First-principles data

At the r2SCAN level, NaSr3Gd(PO4)3F (P-3) (at 600 K) shows a 50% quantile of the κ_L-weighted phonon frequency distribution for a 100 nm grain size of 53 cm⁻¹ and a 90% quantile of the κ_L-weighted phonon frequency distribution for a 100 nm grain size of 183 cm⁻¹.
At the r2SCAN level, Y2CSe (R-3m) (at 300 K) shows a 50% quantile of the κ_L-weighted phonon frequency distribution for a 100 nm grain size of 112 cm⁻¹ and a 90% quantile of the κ_L-weighted phonon frequency distribution for a 100 nm grain size of 181 cm⁻¹.
According to r2SCAN, MgNa2GeO4 (Pc) (evaluated at temperature T = 300 K) has a 50% quantile of the κ_L-weighted phonon frequency distribution for a 100 nm grain size of 77 cm⁻¹ and a 90% quantile of the κ_L-weighted phonon frequency distribution for a 100 nm grain size of 189 cm⁻¹.
At the r2SCAN level, Cu3AsSe2S2 (Fmm2) (evaluated at temperature T = 300 K) shows a 50% quantile of the κ_L-weighted phonon frequency distribution for a 100 nm grain size of 46 cm⁻¹ and a 90% quantile of the κ_L-weighted phonon frequency distribution for a 100 nm grain size of 97 cm⁻¹.
At the r2SCAN level, SnCa2O2S2 (C2/m) (evaluated at temperature T = 600 K) shows a 50% quantile of the κ_L-weighted phonon frequency distribution for a 100 nm grain size of 74 cm⁻¹ and a 90% quantile of the κ_L-weighted phonon frequency distribution for a 100 nm grain size of 294 cm⁻¹.
At the r2SCAN level, beta-GaO(OH) (Pmn21) (at 300 K) shows a 50% quantile of the κ_L-weighted phonon frequency distribution for a 100 nm grain size of 129 cm⁻¹ and a 90% quantile of the κ_L-weighted phonon frequency distribution for a 100 nm grain size of 323 cm⁻¹.
At the r2SCAN level, BeMgSi2As4 (I-4) (evaluated at temperature T = 600 K) shows a 50% quantile of the κ_L-weighted phonon frequency distribution for a 100 nm grain size of 82 cm⁻¹ and a 90% quantile of the κ_L-weighted phonon frequency distribution for a 100 nm grain size of 143 cm⁻¹.
At the r2SCAN+rVV10 level, NiSiSe3 (C2/m) (evaluated at temperature T = 300 K) shows a 50% quantile of the κ_L-weighted phonon frequency distribution for a 100 nm grain size of 73 cm⁻¹ and a 90% quantile of the κ_L-weighted phonon frequency distribution for a 100 nm grain size of 139 cm⁻¹.
According to r2SCAN+rVV10, Al2SeS2 (C2/m) (at 600 K) has a 50% quantile of the κ_L-weighted phonon frequency distribution for a 100 nm grain size of 93 cm⁻¹ and a 90% quantile of the κ_L-weighted phonon frequency distribution for a 100 nm grain size of 224 cm⁻¹.
According to r2SCAN+U, CrAl3Zn2O8 (R-3m) (evaluated at temperature T = 300 K) has a 50% quantile of the κ_L-weighted phonon frequency distribution for a 100 nm grain size of 130 cm⁻¹ and a 90% quantile of the κ_L-weighted phonon frequency distribution for a 100 nm grain size of 326 cm⁻¹.
According to r2SCAN+rVV10, Y4Te2SeS4 (C2/m) (evaluated at temperature T = 300 K) has a 50% quantile of the κ_L-weighted phonon frequency distribution for a 100 nm grain size of 65 cm⁻¹ and a 90% quantile of the κ_L-weighted phonon frequency distribution for a 100 nm grain size of 255 cm⁻¹.
At the r2SCAN+rVV10 level, Sr6Te3Se2S (C2/m) (at 600 K) shows a 50% quantile of the κ_L-weighted phonon frequency distribution for a 100 nm grain size of 56 cm⁻¹ and a 90% quantile of the κ_L-weighted phonon frequency distribution for a 100 nm grain size of 108 cm⁻¹.
According to r2SCAN, Hf2LaF11 (Ibam) (evaluated at temperature T = 300 K) has a 50% quantile of the κ_L-weighted phonon frequency distribution for a 100 nm grain size of 65 cm⁻¹ and a 90% quantile of the κ_L-weighted phonon frequency distribution for a 100 nm grain size of 264 cm⁻¹.
At the r2SCAN+rVV10 level, Bi4RuI2 (I4/m) (evaluated at temperature T = 300 K) shows a 50% quantile of the κ_L-weighted phonon frequency distribution for a 100 nm grain size of 25 cm⁻¹ and a 90% quantile of the κ_L-weighted phonon frequency distribution for a 100 nm grain size of 189 cm⁻¹.
At the r2SCAN level, TlCuHfS3 (Cmcm) (at 300 K) shows a 50% quantile of the κ_L-weighted phonon frequency distribution for a 100 nm grain size of 84 cm⁻¹ and a 90% quantile of the κ_L-weighted phonon frequency distribution for a 100 nm grain size of 197 cm⁻¹.
At the r2SCAN+U level, CaV2O10P2 (Fdd2) (evaluated at temperature T = 600 K) shows a 50% quantile of the κ_L-weighted phonon frequency distribution for a 100 nm grain size of 84 cm⁻¹ and a 90% quantile of the κ_L-weighted phonon frequency distribution for a 100 nm grain size of 856 cm⁻¹.
At the r2SCAN level, Sn2MgO3 (Pnma) (evaluated at temperature T = 300 K) shows a 50% quantile of the κ_L-weighted phonon frequency distribution for a 100 nm grain size of 67 cm⁻¹ and a 90% quantile of the κ_L-weighted phonon frequency distribution for a 100 nm grain size of 140 cm⁻¹.
At the r2SCAN level, Ca2NH (Fd-3m) (evaluated at temperature T = 600 K) shows a 50% quantile of the κ_L-weighted phonon frequency distribution for a 100 nm grain size of 89 cm⁻¹ and a 90% quantile of the κ_L-weighted phonon frequency distribution for a 100 nm grain size of 254 cm⁻¹.
At the r2SCAN level, NdNaS2 (R-3m) (evaluated at temperature T = 300 K) shows a 50% quantile of the κ_L-weighted phonon frequency distribution for a 100 nm grain size of 75 cm⁻¹ and a 90% quantile of the κ_L-weighted phonon frequency distribution for a 100 nm grain size of 139 cm⁻¹.
At the r2SCAN level, spinel Al2MgS4 (evaluated at temperature T = 300 K) shows a 50% quantile of the κ_L-weighted phonon frequency distribution for a 100 nm grain size of 98 cm⁻¹ and a 90% quantile of the κ_L-weighted phonon frequency distribution for a 100 nm grain size of 266 cm⁻¹.
At the r2SCAN+rVV10 level, PaOI2 (R3m) (evaluated at temperature T = 600 K) shows a 50% quantile of the κ_L-weighted phonon frequency distribution for a 100 nm grain size of 60 cm⁻¹ and a 90% quantile of the κ_L-weighted phonon frequency distribution for a 100 nm grain size of 125 cm⁻¹.
At the r2SCAN level, TiTl2O3 (Pnma) (evaluated at temperature T = 300 K) shows a 50% quantile of the κ_L-weighted phonon frequency distribution for a 100 nm grain size of 44 cm⁻¹ and a 90% quantile of the κ_L-weighted phonon frequency distribution for a 100 nm grain size of 470 cm⁻¹.
At the r2SCAN level, MnCa5P4 (Cm) (evaluated at temperature T = 300 K) shows a 50% quantile of the κ_L-weighted phonon frequency distribution for a 100 nm grain size of 56 cm⁻¹ and a 90% quantile of the κ_L-weighted phonon frequency distribution for a 100 nm grain size of 204 cm⁻¹.
At the r2SCAN+rVV10 level, TeSe5 (C2) (evaluated at temperature T = 300 K) shows a 50% quantile of the κ_L-weighted phonon frequency distribution for a 100 nm grain size of 37 cm⁻¹ and a 90% quantile of the κ_L-weighted phonon frequency distribution for a 100 nm grain size of 93 cm⁻¹.